Simulation summary

When Ca vacancy in Sr4CaO5 (space group I4/m) is calculated with HSE, the (-2/-1) level relative to the valence band maximum is 0.72 eV and the (-2/-1) level's depth below the conduction band minimum is 4.17 eV. When O-site Cl in orthorhombic calcium titanate (site 4c at 0.48 0.25 0.58) is calculated with r2SCAN with HSE06 band edges (remark: further charges may be stable; By its imaginary polar vibration the perfect crystal would distort at 0 K, and these numbers are for the undistorted form), the (0/+1) level relative to the valence band maximum is 3.92 eV and the (0/+1) level's depth below the conduction band minimum is 0.00 eV. When a Se-on-S antisite in As2Se2S (space group C2/m) is calculated with DD-RSH-CAM, the (-2/0) level relative to the valence band maximum is 0.84 eV and the (-2/0) level's depth below the conduction band minimum is 0.19 eV. We ran HSE on a N–Sc defect pair (N_O–Sc_Hf) in m-hafnium oxide (remark: N_O–Sc_Hf(+4) has rearranged away from the named sites; N_O–Sc_Hf(+3) has rearranged away from the named sites) and found that its (+3/+4) level relative to the valence band maximum is 0.95 eV and its (+3/+4) level's depth below the conduction band minimum is 4.74 eV. We ran r2SCAN with HSE06 band edges on Sc-site Mg in calcite-type scandium borate (remark: further charges may be stable) and found that its (-1/0) level relative to the valence band maximum is 1.31 eV and its (-1/0) level's depth below the conduction band minimum is 4.99 eV. When H in an interstitial position in Cd3Se2S (space group Cc) is calculated with HSE, the (0/+1) level relative to the valence band maximum is 1.67 eV and the (0/+1) level's depth below the conduction band minimum is 0.02 eV. We ran r2SCAN with HSE06 band edges on Si-site In in Al2Fe3Si3 (space group P-1) (site 2i at 0.46 0.59 0.65) (remark: further charges may be stable) and found that its (-2/-1) level relative to the valence band maximum is 0.61 eV and its (-2/-1) level's depth below the conduction band minimum is 0.39 eV. We ran HSE on Ag-site Sr in AgRb2As3Se6 (space group P21/c) (remark: further charges may be stable) and found that its (-1/+1) level relative to the valence band maximum is 1.44 eV and its (-1/+1) level's depth below the conduction band minimum is 0.70 eV. We ran HSE on a B–vacancy defect pair (B_Si–Va_C) in zinc-blende silicon carbide (remark: at or just beyond a band edge in HSE06) and found that its (0/+1) level relative to the valence band maximum is 2.27 eV and its (0/+1) level's depth below the conduction band minimum is -0.05 eV. We ran r²SCAN on a Ca–Cl defect pair (Ca_Al–Cl_O) in alpha-alumina (space group R-3c) (remark: Ca_Al–Cl_O(-2) has rearranged away from the named sites; the host may rearrange around Ca_Al–Cl_O(-2); at or just beyond a band edge in HSE06) and found that its (-2/0) level relative to the valence band maximum is 7.45 eV. When a vacant Al site in Al2GeO4F2 (space group Pnma) is calculated with r2SCAN with HSE06 band edges, the (-3/-2) level relative to the valence band maximum is 3.93 eV and the (-3/-2) level's depth below the conduction band minimum is 2.54 eV. We ran HSE on Ni on Ga's site in GaAlP2 (space group P-4m2) and found that its (-1/0) level relative to the valence band maximum is 0.67 eV, its (-1/0) level's depth below the conduction band minimum is 1.62 eV, its (-2/-1) level relative to the valence band maximum is 1.99 eV and its (-2/-1) level's depth below the conduction band minimum is 0.30 eV.